Simulation summary

Q: What does PET-OMAD-S (machine-learned potential) give for tetragonal Sc₂YN₃ in I4/mmm (remark: without LO-TO splitting)?
A: The highest optical phonon frequency at Γ is 602 cm^-1.

Task: estimate the DFT-PBEsol result for tetragonal ordered AlP₀.₅Sb₀.₅ in P4̄m2 (at 4 GPa) (remark: without LO-TO splitting).
Answer: highest optical phonon frequency at Γ 418 cm^-1